formula	space group	functional	result
Ca-Ir-Ag compound CaIrAg	Imma, No. 74	PBEsol	unit cell volume 226.6 Å³; number of formula units Z 4
LaIrFeB2	I-4m2	r²SCAN+rVV10	volume of the unit cell (10 atoms) 146.4 Å³
MgHg2ZnS4	Pc	r²SCAN	unit cell volume 374.1 Å³; number of formula units Z 2; volume per atom 23.38 Å³
Nb-Ru-Li compound NbRu₂Li	Fm3̄m, No. 225	PET-OMat-S (machine-learned potential)	unit cell volume 229.5 Å³; number of formula units Z 4